crystal, symmetry, theory, result
Rb2KFeF6, Fm-3m, r2SCAN+U, avg. spin mag. moment per Fe (own + induced) 5 Bohr magnetons
ScMgSi, Pnma, r²SCAN, avg. spin mag. moment per Sc (own + induced) 0.31 Bohr magnetons